DFT results

Formula & Space group & Method & Remark & Result \\
\hline
YSc2AlN4 & Cmme & PET-OMAD-S (machine-learned potential) & - & cell volume V (Z = 4) 365.5 Å³ \\
MgNi2Sn2 & P-3m1 & r2SCAN meta-GGA & - & cell volume V 86.10 Å³; number of formula units Z 1 \\
rhombohedral zinc thioindate & R3m & DFT-LDA & - & cell volume V (hexagonal axes, 21 atoms) 461.5 Å³; volume per atom 21.98 Å³ \\
Cd4S3Se & R3m & PET-OMAD-S (machine-learned potential) & - & cell volume V (hexagonal axes) 613.2 Å³; number of atoms in the cell 24 \\
BiTaO4 & Cmmm & MACE-MPA-0 (machine-learned potential) & - & cell volume V 174.7 Å³; number of atoms in the cell 12; volume per atom 14.56 Å³ \\
cubic KPtF3 & Pm-3m & r2SCAN meta-GGA & doubtful & cell volume V (Z = 1) 80.60 Å³; volume per atom 16.12 Å³ \\
monoclinic ordered MgTe0.5S0.5 & Cm & PET-MAD-S 1.6 (machine-learned potential) & - & cell volume V (16 atoms) 443.8 Å³ \\
AlGaBi2O8 & Immm & vdW-DF3-opt2 & - & cell volume V (24 atoms) 282.1 Å³; volume per atom 11.76 Å³ \\
monoclinic Ti4Co4SnSb3H & Cm & r2SCAN meta-GGA & - & cell volume V (Z = 2) 407.9 Å³ \\
hexagonal AlB2N3 & P-6m2 & PBE+D3(BJ) & - & cell volume V 128.2 Å³; number of atoms in the cell 12; volume per atom 10.68 Å³ \\
orthorhombic LuNiGa4 & Cmcm & r2SCAN meta-GGA & - & cell volume V (Z = 4) 391.0 Å³ \\
Ho3Co2Zn4 & C2/m & r2SCAN meta-GGA & - & cell volume V 335.0 Å³; number of atoms in the cell 18 \\
monoclinic Ta2NbWO8 & P2/m & PET-OMAD-S (machine-learned potential) & - & cell volume V 138.0 Å³; number of formula units Z 1 \\
hexagonal CaPd2 & P63/mmc & r2SCAN meta-GGA & - & cell volume V 225.8 Å³; number of atoms in the cell 12 \\
triclinic Cu2C3Se3 & P-1 & r2SCAN meta-GGA & - & cell volume V (Z = 2) 267.2 Å³ \\
monoclinic In2SnBi2 & C2/m & r²SCAN+rVV10 & - & cell volume V (20 atoms) 582.4 Å³ \\